First-principles data

compound	symmetry	system	functional	undoped Seebeck coefficient at 600 K [uV/K]
Bi$_2$SnTe$_4$	R-3m	temperature: 600, bands: hse06	Boltzmann transport at a constant relaxation time (r2SCAN's bands fitted to HSE06's, with spin-orbit coupling)	107